Compound & Symmetry & System & Method & Remark & Result \\
\hline
AgTeF6 & Fm-3m & +2.4% biaxial strain in the (111) plane, other dimensions held & DFT (r2SCAN) & without LO-TO splitting & highest-frequency Γ mode without LO–TO splitting 447 cm-1 \\
Y$_2$PTe & R$\bar{3}$m & - & r²SCAN+rVV10 & metallic, and in good metals electrons carry most of the heat & r²SCAN Wiedemann-Franz electronic thermal conductivity κ$_{el}$ at 300 K 29 W m⁻¹ K⁻¹; B/G 1.53; longitudinal speed of sound 5.21 km s⁻¹; transverse wave speed c$_T$ 3.08 km s⁻¹; average acoustic velocity 3.41 km s⁻¹; Debye temperature 344 K; minimum lattice thermal conductivity 0.73 W m⁻¹ K⁻¹ \\
SrNiGe$_2$Si & I4mm & - & DFT (r2SCAN) & - & maximum ρλ over the transport axes 18.6 ×10⁻¹⁶ Ω m² \\
chalcopyrite AgAlS2 & I-42d & Al vacancy, in the growth that favours it most & r²SCAN with HSE06 band edges & - & defect formation energy at mid-gap 2.35 eV \\
ZrAuGa intermetallic & P$\bar{6}$m2 & - & PBEsol + spin-orbit coupling & - & temperature coefficient of resistivity at 300 K 0.35 % per K; electrical resistivity at 77 K 9.5 micro-ohm cm; resistivity of a 8 nm nanowire along the most favorable of the three axes at 300 K 89 micro-ohm cm; 300 K current-weighted mean free path of conduction electrons 9.6 nm; Drude relaxation time at 300 K 16 fs; electronic part of the thermal conductivity at 300 K derived from the electrical resistivity via the W–F law 14 W m⁻¹ K⁻¹ \\
copper chromium sulfide (Cu$_3$CrS$_4$) & P$\bar{4}$3m & at 600 K & DFT (r2SCAN) & - & ω at 50% κ$_{ph}$ accumulation (100 nm grains) 50 cm-1; ω at 90% κ$_{ph}$ accumulation (100 nm grains) 80 cm-1 \\
ZrPd2Ag & Pmmn & - & DFT (r2SCAN) & - & real part of the dielectric function at 633 nm 10; dielectric loss factor ε″ at 633 nm wavelength 17 \\
lithium sodium zinc fluoride (Li$_2$NaZnF$_6$) & Fm$\bar{3}$m & - & WC & - & heat of formation -2.12 eV atom⁻¹ \\